PBEsol predicts that Li2GeO3 (space group Cmc21) has a cell volume of 254.9 Å³, a number of formula units Z of 4 and a volume per atom of 10.62 Å³.
r2SCAN predicts that Sn4S5 (space group C2/m, #12) has a unit cell volume (Z = 4) of 943.6 Å³.
r2SCAN predicts that RuIr2Ga3 (space group Cmmm, #65) has a volume of the conventional unit cell (Z = 4) of 327.6 Å³ and a volume per atom of 13.65 Å³.
HSE06 predicts that Zr2BiSb (space group R3m, #160) has a cell volume V (hexagonal axes) of 304.1 Å³, a number of formula units Z of 3 and a volume per atom of 25.34 Å³.
r2SCAN predicts that orthorhombic bismuth titanate (space group Aea2, #41) has a unit-cell volume (76 atoms) of 981.2 Å³.
LDA predicts that Cd2HgSTe2 (space group I-4m2, #119) has a unit cell volume of 360.9 Å³ and a number of atoms in the cell of 12.
SevenNet-0 (machine-learned potential) gives Ti3MoSi2C6 (space group C2, #5) a unit cell volume of 290.9 Å³, a number of formula units Z of 2 and a volume per atom of 12.12 Å³.
PBEsol predicts that silver(II) oxide (space group P4_2/mmc, #131) has a unit cell volume of 57.14 Å³ and a number of atoms in the cell of 4.
SCAN gives RhNiCu (space group I4mm, #107) a unit cell volume of 71.62 Å³ and a number of formula units Z of 2.
r2SCAN predicts that Ta9S8 (space group P1, #1) has a volume of the conventional unit cell (17 atoms) of 304.8 Å³.
r2SCAN predicts that NaLi2P (space group Fm-3m) has a conventional cell volume of 241.0 Å³ and a number of atoms in the cell of 16.
r2SCAN+rVV10 gives BeInGaTe4 (space group I-4, #82) a unit cell volume of 420.0 Å³ and a number of atoms in the cell of 14.
PET-OMat-S (machine-learned potential) predicts that LaNiRhSn2 (space group P4/nmm, #129) has a unit cell volume of 212.1 Å³ and a number of formula units Z of 2.
r2SCAN+U predicts that Cs2CrBr4 (space group P4/mmm, #123) has a unit cell volume (Z = 1) of 308.4 Å³.
PBE gives wurtzite copper(I) chloride a cell volume V of 79.98 Å³, a number of atoms in the cell of 4 and a volume per atom of 20.00 Å³.
PET-OMat-S (machine-learned potential) gives titanium orthosilicate (space group I4_1/a, #88) a unit cell volume (24 atoms) of 219.3 Å³.
PET-OMAD-S (machine-learned potential) predicts that Ca2Ag5Al2 (space group P4/mmm) has a unit cell volume (9 atoms) of 181.9 Å³.
r2SCAN gives Ge3Sn6C (space group R3m, #160) a volume of the unit cell (hexagonal axes, Z = 3) of 824.6 Å³.
PET-OMat-S (machine-learned potential) gives MnFe8 (space group I4/mmm, #139) a cell volume of 203.9 Å³ and a number of atoms in the cell of 18.
TPSS predicts that In2Ga2P2SbAs (space group P2, #3) has a unit cell volume of 209.8 Å³ and a number of atoms in the cell of 8.
GFN1-xTB (tight binding) gives TaSi4CGe4 (space group Imm2, #44) a volume of the conventional unit cell of 396.4 Å³ and a number of atoms in the cell of 20.
PET-OMAD-S (machine-learned potential) predicts that GaAl (space group R-3m, #166) has a unit cell volume (hexagonal axes) of 100.0 Å³ and a number of formula units Z of 3.
r2SCAN predicts that Zr3N2 (space group R-3c, #167) has a volume of the unit cell (hexagonal axes) of 433.8 Å³ and a number of atoms in the cell of 30.
PBEsol gives Be2SeSO2 (space group R3m, #160) a volume of the unit cell (hexagonal axes, Z = 3) of 212.6 Å³.
PET-MAD-S 1.6 (machine-learned potential) gives BeZn4Te5 (space group I-4) a volume of the unit cell of 545.6 Å³ and a number of formula units Z of 2.
PET-OMat-S (machine-learned potential) predicts that Ca2AuSb (space group Fm-3m, #225) has a cell volume V (Z = 4) of 427.4 Å³.
PBE predicts that NaSbSe2 (space group R-3m, #166) has a unit cell volume (hexagonal axes, 12 atoms) of 317.8 Å³.
CAM-B3LYP predicts that SrCaCuN (space group Cmcm, #63) has a volume of the conventional unit cell of 349.5 Å³, a number of atoms in the cell of 16 and a volume per atom of 21.84 Å³.
SevenNet-l3i5 (machine-learned potential) predicts that La5P4As (space group Immm, #71) has a unit-cell volume of 560.4 Å³ and a number of formula units Z of 2.
PBEsol predicts that Ba2SrS3 (space group P-3m1, #164) has a unit cell volume (Z = 1) of 179.8 Å³ and a volume per atom of 29.96 Å³.
r2SCAN gives Zn2Ga5 (space group R-3m, #166) a cell volume V (hexagonal axes) of 378.0 Å³ and a number of atoms in the cell of 21.
MACE-MPA-0 (machine-learned potential) predicts that ZnPtNi2N (space group P4/mmm, #123) has a unit cell volume of 57.73 Å³ and a number of formula units Z of 1.